DFT results

Task: estimate the GGA-PBEsol result for CsNiH (Cmcm, No. 63).
Answer: volume of the conventional unit cell (Z = 4) 263.3 Å³

Q: What does PET-MAD-S 1.6 (machine-learned potential) give for ZnCdIn₄Se₈ (C2, No. 5)?
A: The unit cell volume is 792.7 Å³ and the number of formula units Z is 2.

Task: estimate the PET-OMat-S (machine-learned potential) result for Al₃GaN₄ (P6₃mc, No. 186).
Answer: unit-cell volume 174.5 Å³ and number of formula units Z 2

Q: What does mBEEF give for Cs₃Rb₅S₄ (Pm, No. 6)?
A: The unit cell volume is 469.4 Å³ and the number of formula units Z is 1.

Q: What does LDA give for B2 ScCu (Pm-3m)?
A: The conventional cell volume is 31.62 Å³ and the number of formula units Z is 1.

Task: estimate the rev-vdW-DF2 result for bismuth triselenide (P3̄m1, No. 164).
Answer: unit-cell volume 149.0 Å³, number of formula units Z 1 and volume per atom 29.80 Å³

Q: What does r²SCAN give for BaRhSn (P4/nmm)?
A: The unit cell volume is 175.5 Å³ and the number of atoms in the cell is 6.

Q: What does HSE12s give for Au₅Al (Cmmm, No. 65)?
A: The volume of the conventional unit cell (Z = 2) is 205.1 Å³ and the volume per atom is 17.09 Å³.

Q: What does rev-vdW-DF2 give for Mn2Al (Fmmm)?
A: The unit-cell volume is 136.5 Å³ and the number of atoms in the cell is 12.

Task: estimate the GGA-PBEsol result for Ce₃Rh₂ (R3̄, No. 148).
Answer: cell volume V (hexagonal axes, Z = 9) 1010 Å³ and volume per atom 22.44 Å³

Q: What does r²SCAN+U give for RbSrPuBr₆ (P3̄1c, No. 163)?
A: The cell volume V (18 atoms) is 753.5 Å³.

Q: What does GGA-PBEsol give for Cu₂Be₃P (R3̄m, No. 166)?
A: The cell volume (hexagonal axes, 18 atoms) is 180.5 Å³.